First-principles data

PBEsol gives ScZnIn2 (space group P4/mmm) a conventional cell volume (4 atoms) of 78.88 Å³.
rev-vdW-DF2 predicts that HfS2 (space group P6_3/mmc) has a conventional cell volume (6 atoms) of 131.3 Å³ and a volume per atom of 21.88 Å³.
HSE06 gives cubic F6InKRb2 a conventional cell volume of 780.0 Å³, a number of formula units Z of 4 and a volume per atom of 19.50 Å³.
PBEsol predicts that BGa4Sb5 (space group Imm2) has a conventional cell volume (Z = 2) of 521.4 Å³.
r2SCAN+rVV10 gives Pt3In2P2 (space group R-3m) a conventional cell volume (hexagonal axes) of 380.7 Å³, a number of formula units Z of 3 and a volume per atom of 18.13 Å³.
r2SCAN+rVV10 predicts that Sc3ZrO6 (space group P21/m) has a conventional cell volume of 219.8 Å³ and a number of formula units Z of 2.
r2SCAN0 gives Be2F5Rb (space group P321) a conventional cell volume of 113.9 Å³ and a number of atoms in the cell of 8.
PBE predicts that SiSn (space group C2/m) has a conventional cell volume of 451.3 Å³ and a number of formula units Z of 8.
PBEsol predicts that KVBr6 (space group F-43m) has a conventional cell volume (Z = 4) of 1023 Å³ and a volume per atom of 31.97 Å³.
PBEsol predicts that O5Pb2Sc2 (space group P4/mmm) has a conventional cell volume of 130.5 Å³ and a number of atoms in the cell of 9.
HISS+SOC gives BiInNi3Pd (space group P-6m2) a conventional cell volume (6 atoms) of 90.85 Å³.
r²SCAN predicts that Ca2Au4GaAl3 (space group P-4m2) has a conventional cell volume (10 atoms) of 201.5 Å³ and a volume per atom of 20.15 Å³.